DFT results

According to r²SCAN, La3Cu2In3 [P-62m] has a unscreened plasma energy of free electrons of 3.18 eV, a least unscreened plasma energy over polarisations of 2.48 eV, a lowest plasmon of 11.98 eV, a plasmonic quality −ε1/ε2 at 633 nm of 0.35, a sunlight absorbed by an opaque piece of 39 % and a daylight through a 10 nm film of 27 %.

At the r²SCAN level, Au12Zn3In [P4/mmm] shows a unscreened plasma energy of free electrons of 7.34 eV, a least unscreened plasma energy over polarisations of 6.56 eV, a plasmonic quality −ε1/ε2 at 633 nm of 1.2, a sunlight absorbed by an opaque piece of 22 %, a daylight through a 10 nm film of 39 % and a width of hyperbolic range of 0.00 eV.